Within r2SCAN, YRhAl in Pnma is found to have an E above hull of 17 meV/atom, a cohesive energy E_c of 5.32 eV/atom, a D(E_F) of 0.47 per eV per atom, a Sommerfeld parameter γ from the bare DOS at E_F of 3.36 mJ/(mol K²) and a ρ of 6.36 g/cm³.
AgAmBaS3 in C2/m was studied in r²SCAN+rVV10, where its E above hull equals 21 meV/atom, its cohesive energy E_c equals 4.59 eV/atom, its D(E_F) equals 0.36 per eV per atom, its Sommerfeld parameter γ from the bare DOS at E_F equals 5.04 mJ/(mol K²), its ρ equals 6.49 g/cm³ and its heat of formation with spin-orbit effects included equals -1.743 eV/atom.
Within r²SCAN+rVV10, BiCu2Te2 in P6_3/mmc is found to have an E above hull of 96 meV/atom, a cohesive energy E_c of 3.22 eV/atom, a D(E_F) of 0.32 per eV per atom, a Sommerfeld parameter γ from the bare DOS at E_F of 3.80 mJ/(mol K²), a ρ of 8.24 g/cm³ and a heat of formation with spin-orbit effects included of -0.026 eV/atom.
Mg14SbSn in P-6m2 was studied in r2SCAN, where its E above hull equals 74 meV/atom, its cohesive energy E_c equals 1.92 eV/atom, its D(E_F) equals 0.38 per eV per atom, its Sommerfeld parameter γ from the bare DOS at E_F equals 14.6 mJ/(mol K²), its ρ equals 2.67 g/cm³ and its heat of formation with spin-orbit effects included equals -0.055 eV/atom.